Computed values

| Compound | Symmetry | Method | Computed direct band gap with SOC [eV] |
|---|---|---|---|
| F5 H2 Tl2 | P1̄ | r2SCAN | 3.06 |
| Bi1 Np1 O6 Rb2 | Fm3̄m | r2SCAN | 0.71 |
| RaReH9 | P63/mmc | r2SCAN | 4.36 |
| K2 Rb1 Ta1 Te4 | I4̄2m | r²SCAN+rVV10 | 1.31 |
| Cs3 I1 S1 | Pnma | r²SCAN+rVV10 | 2.28 |
| C₈H₁₂HgN₂S₂ | C2/c | r²SCAN+rVV10 | 2.53 |
| PdPtS4 | C2/m | r²SCAN+rVV10 | 0.95 |
| Ir1 Mg1 Nb1 Zn1 | F4̄3m | r2SCAN | 0.73 |